Computed values

CsNa2Se4V (space group I-42m, tetragonal) by HSE06 -> unit-cell volume (Z = 2) 515.6 Å³